Calculated properties

Task: estimate the HSE06 under pressure (with PBEsol's cells and pressures) result for Rb₂Cd₂Br₅Cl in P4/m.
Answer: volume deformation potential a_V of the HSE06 gap -3.60 eV and volume deformation potential a_V of the smallest direct HSE06 gap -3.48 eV

Task: estimate the HSE06, on r²SCAN+rVV10's cells result for Tl₄CdI₆ in P4/mnc.
Answer: volume deformation potential a_V of the HSE06 gap 2.87 eV and HSE06 gap pressure coefficient ∂E_g/∂p -149.9 meV per GPa

Task: estimate the HSE06 under pressure (with r²SCAN's cells and pressures) result for Cs₂NaAlSb₂ in Ibam.
Answer: volume deformation potential a_V of the HSE06 gap -0.62 eV and volume deformation potential a_V of the smallest direct HSE06 gap -0.62 eV